At the r²SCAN level, Bi3CuSm5 [P63/mcm] (remark: 4f moments left out; the magnetic order is undecided) shows a total spin moment of 0.35 μB per formula unit.
According to GGA-PBE, orthorhombic NaTaO3 [Pnma] has a total magnetic moment per formula unit of 0.00 μB.
At the r²SCAN level, Pd4Co2Cr [C2/m] shows a magnetic moment of 4.84 μB/formula unit.
According to r2SCAN+rVV10, Sn2AgLi2 [I41/amd] has a total spin moment of 0.00 μB per formula unit.
According to r²SCAN, CdPbP2Se6 [P-1] has a total spin moment per formula unit of 0.00 μB.
According to r2SCAN+rVV10, TiNiF6 [R-3] has a total magnetization of 0.00 μB per formula unit.
According to GGA-PBE, PtRb2O2 [Immm] has a total magnetic moment of 0.00 μB per formula unit.
According to v2-sregTM, RhFe3 [Fm-3m] has a net moment per formula unit of 9.23 μB.
According to r2SCAN+rVV10, Pt2CeB2C [I4/mmm] has a net magnetic moment of 0.00 μB per formula unit.
According to r²SCAN, Na6MgO4 [P63mc] has a magnetic moment of 0.00 μB/formula unit.
At the r²SCAN level, CuNi2Rh3 [P3m1] (remark: another spin order may be lower) shows a total spin moment per formula unit of 3.62 μB.
At the r²SCAN level, Zr4PtGa3 [Amm2] shows a total magnetic moment of 0.00 μB/formula unit.